Calculated properties

Task: estimate the r2SCAN+U result for Li23AgMn4Cl32 in C2/m (remark: the magnetic order is undecided).
Answer: net moment 0.00 μB/formula unit

Task: estimate the DFT-r2SCAN result for GdZr6VO16 in P1 (remark: the magnetic order is undecided).
Answer: total spin moment 7.00 μB/formula unit

Q: What does DFT-PBE give for manganosite (MnO) (remark: not the ground state)?
A: The total spin moment is 4.55 μB/formula unit.

Q: What does DFT-PBE give for Ba4CeMn3O12 in R-3m?
A: The net magnetic moment per formula unit is 0.00 μB.

Q: What does rev-vdW-DF2 give for CaCN2 in R-3m?
A: The total spin moment is 0.00 μB per formula unit.

Task: estimate the r2SCAN+rVV10 result for PrC12Br2 in Cmme (remark: 4f moments left out).
Answer: magnetic moment 0.00 μB per formula unit

Q: What does DFT-PBE give for ZrTaSi in I4/mmm?
A: The total magnetic moment is 0.00 μB/formula unit.

Q: What does DFT-r2SCAN give for LuPt2Si2 in Cmme?
A: The total spin moment per formula unit is 0.00 μB.

Q: What does revPBE give for CrTaC2 in P4/mmm (remark: another spin order may be lower)?
A: The total spin moment is 2.28 μB per formula unit.

Q: What does DFT-r2SCAN give for CsCuThTe3 in Cmcm?
A: The total magnetic moment is 0.00 μB/formula unit.

Task: estimate the r2SCANh result for CrNbO4 in Pbcn.
Answer: magnetic moment per formula unit 0.00 μB

Q: What does r2SCAN+D4 give for As2Se2S in C2/m?
A: The total spin moment is 0.00 μB per formula unit.

Task: estimate the DFT-r2SCAN result for Co2AlGe in P4/mmm.
Answer: net moment 1.35 μB per formula unit

Q: What does DFT-r2SCAN give for MgZn2Al6O12 in P-3m1?
A: The total magnetic moment per formula unit is 0.00 μB.

Q: What does DFT-r2SCAN give for Sr2MgH4F2 in C2/m?
A: The magnetic moment per formula unit is 0.00 μB.

Task: estimate the DFT-r2SCAN result for YbNiH3 in Pm-3m.
Answer: total spin moment 0.00 μB/formula unit